YSc2Al6 (P6/mmm) by r2SCAN -> energy above hull 57 meV/atom, cohesive energy 4.24 eV/atom, states at Fermi level 0.35 per eV per atom, unenhanced Sommerfeld coefficient 7.47 mJ/(mol K²), density 3.29 g/cm³
Ni3Se4 (R-3m) by r2SCAN+rVV10 -> energy above hull 100 meV/atom, cohesive energy 3.93 eV/atom, states at Fermi level 0.39 per eV per atom, unenhanced Sommerfeld coefficient 6.51 mJ/(mol K²), density 6.80 g/cm³ [experiment: Ni3Se4 (trüstedite, Fd-3m): density = 6.62 g/cm³ (calculated from X-ray cell)]
Ag6Au5Sb (C2/m) by r2SCAN -> energy above hull 64 meV/atom, cohesive energy 3.08 eV/atom, states at Fermi level 0.30 per eV per atom, unenhanced Sommerfeld coefficient 8.5 mJ/(mol K²), density 13.47 g/cm³, formation energy with spin-orbit coupling -0.003 eV/atom
Al5P2As3 (I-4m2) by PBEsol -> lowest optical phonon at the zone centre (negative if imaginary) 74.55 cm⁻¹, mean electronic relative permittivity 9.070, mean linear thermal expansion coefficient at 300 K 2.894 10⁻⁶/K, mean Grüneisen parameter at 300 K 0.414, heat capacity at constant pressure at 300 K 215.4 J/(mol K), entropy at 298.15 K 258.5 J/(mol K)
LaPaO4 (I41/amd) by r2SCAN, harmonic, at constant volume -> harmonic heat capacity at 298 K by r2SCAN 122.4 J/(mol K)
Ta3Fe (Pm-3n) by PBEsol+DMFT -> electronic heat capacity coefficient γ 8.580 mJ/(mol K²)
La3Rh7Zn2 (R-3m) by r2SCAN -> energy above hull 0.0 meV/atom, cohesive energy 5.08 eV/atom, states at Fermi level 0.45 per eV per atom, unenhanced Sommerfeld coefficient 12.6 mJ/(mol K²), density 9.79 g/cm³
V4AuGa (Cmmm) by r2SCAN -> energy above hull 116 meV/atom, cohesive energy 4.28 eV/atom, states at Fermi level 0.92 per eV per atom, unenhanced Sommerfeld coefficient 12.96 mJ/(mol K²), density 8.94 g/cm³, formation energy with spin-orbit coupling -0.137 eV/atom
CoPt2Cu4 (Immm) by PBEsol+DMFT -> electronic heat capacity coefficient γ 87.64 mJ/(mol K²)
Ti3O (R-3c) by PBEsol+DMFT -> electronic heat capacity coefficient γ 5.520 mJ/(mol K²)
alpha-Ti (P63/mmc), +5.4% shear strain between [0001] and [11-20] by PBEsol+DMFT -> electronic heat capacity coefficient γ 2.944 mJ/(mol K²) [experiment: unstrained Ti (P63/mmc): Sommerfeld coefficient = 3.35 mJ/(mol K²) (normal state, low-temperature heat capacity)]
TmPdIn (P-62m) by r2SCAN -> energy above hull 0.0 meV/atom, states at Fermi level 0.68 per eV per atom, unenhanced Sommerfeld coefficient 4.80 mJ/(mol K²), density 10.28 g/cm³